BaCaSr6 (space group Pm-3) by DFT (r2SCAN) (remark: metallic, and in good metals electrons carry most of the heat) => ratio of bulk to shear moduli (K/G) 1.75, speed of longitudinal sound waves 2.77 km/s, shear-wave speed cs 1.58 km/s, average elastic wave velocity vm 1.75 km/s, Debye temperature θD 136 K, minimal lattice thermal conductivity (k_min) 0.22 W/(m·K)
Al4Ba2GaSi3 (space group P-4m2) by DFT (r2SCAN) => ε2 at 0.5 eV excluding the intraband (Drude) term 32, ε2 at 0.75 eV excluding the intraband (Drude) term 29, ε2 at 1 eV excluding the intraband (Drude) term 24, ε2 at 1.25 eV excluding the intraband (Drude) term 20, ε2 at 1.5 eV excluding the intraband (Drude) term 17, ε2 at 2 eV excluding the intraband (Drude) term 21
Zn6VO4(PO4)3 (space group P1), electrons by HSE06 with spin–orbit coupling (remark: The electrons are so heavy that they may hop rather than move in bands, which the calculation assumes) => S (900 K, doping 1e+18 cm⁻³) -778 μV/K, S (900 K, doping 1e+19 cm⁻³) -579 μV/K, S (900 K, doping 1e+20 cm⁻³) -380 μV/K, S (900 K, doping 1e+21 cm⁻³) -176 μV/K
Cu15Pd2Y2 (space group R-3m) by DFT (r2SCAN) => ε2 at 0.5 eV excluding the intraband (Drude) term 140, ε2 at 0.75 eV excluding the intraband (Drude) term 59, ε2 at 1 eV excluding the intraband (Drude) term 39, ε2 at 1.25 eV excluding the intraband (Drude) term 24, ε2 at 1.5 eV excluding the intraband (Drude) term 15, ε2 at 2 eV excluding the intraband (Drude) term 15
Fe2IrRh9 (space group P4/mmm) by DFT (r2SCAN) => average partial charge on iron by Bader partitioning 0.77 e, average partial charge on rhodium by Bader partitioning -0.16 e, average partial charge on iridium by Bader partitioning -0.13 e
GaInSSe (space group P6_3mc) by PET-MAD-S 1.6+D3(BJ) (machine-learned potential) => frequency of the lowest Γ-point optical mode (negative values denote imaginary frequencies) 19.66 1/cm
IrAuSn2 (space group P-3m1) by PBEsol with spin–orbit coupling => bulk resistivity at room temperature 15.0 micro-ohm cm
AgF4Pd (space group C2/m) by r2SCAN shifted to the HSE06 gap => calculated offset of the absorption onset above the band gap 0.06 eV, E_onset (direct absorption, α = 10/μm) 2.00 eV, direct contribution to the absorption coefficient at 589 nm 15 per μm, theoretical maximum power conversion efficiency of a 0.5 μm thick solar cell from direct absorption 29.4 %